Calculations on KSc5As4Te2 in P-3m1 with DFT-r2SCAN yield a volume of the conventional unit cell (12 atoms) of 286.8 Å³.
With DFT-PBEsol, we obtain for In3HfRh8 in P3m1 a unit cell volume of 192.1 Å³ and a number of formula units Z of 1.
With PET-OMat-S (machine-learned potential), we obtain for Hf3CN2 in Cmcm a unit-cell volume (Z = 4) of 287.1 Å³ and a volume per atom of 11.96 Å³.
Calculations on RbLaF4 in I41/amd with DFT-r2SCAN yield a cell volume of 435.1 Å³ and a number of formula units Z of 4.
Calculations on Ba2Cu2O3 in C2/m with DFT-HSE06 yield a volume of the unit cell of 298.5 Å³, a number of formula units Z of 2 and a volume per atom of 21.32 Å³.
With PBE+D3(BJ), we obtain for ZnGe2SiTe2 in R3m a volume of the unit cell (hexagonal axes) of 470.0 Å³ and a number of formula units Z of 3.
Calculations on Gd6WO12 in R-3 with r2SCAN+rVV10 yield a unit cell volume (hexagonal axes, 57 atoms) of 795.1 Å³ and a volume per atom of 13.95 Å³.
Calculations on BaSi2-type barium digermanide with DFT-r2SCAN yield a volume of the conventional unit cell of 751.2 Å³ and a number of atoms in the cell of 24.
With Stillinger-Weber (force field), we obtain for Cd2Hg2S3Se in P3m1 a unit-cell volume of 205.6 Å³, a number of atoms in the cell of 8 and a volume per atom of 25.70 Å³.
Calculations on SrCl2 (strontium dichloride) in Pnnm with PET-OMAD-S (machine-learned potential) yield a unit cell volume (Z = 2) of 195.0 Å³ and a volume per atom of 32.51 Å³.
With r2SCAN+rVV10, we obtain for Mn2TiO6 in Pm a volume of the unit cell of 179.8 Å³ and a number of atoms in the cell of 18.
Calculations on AlB6N7 in Fmm2 with PET-MAD-S 1.6+D3(BJ) (machine-learned potential) yield a unit cell volume of 528.3 Å³, a number of atoms in the cell of 56 and a volume per atom of 9.435 Å³.
With DFT (LDA), we obtain for MgCdHg4Te6 in P3m1 a conventional cell volume of 405.1 Å³, a number of formula units Z of 1 and a volume per atom of 33.76 Å³.
Calculations on Pt6ZnSn in P4/mmm with DFT-r2SCAN yield a volume of the conventional unit cell of 124.2 Å³, a number of atoms in the cell of 8 and a volume per atom of 15.53 Å³.
With DFT-r2SCAN, we obtain for La3Ni2Au4 in C2/m a unit cell volume (18 atoms) of 411.7 Å³.
Calculations on Zr2CN in R-3m with DFT-PBEsol yield a cell volume (hexagonal axes, 12 atoms) of 147.4 Å³.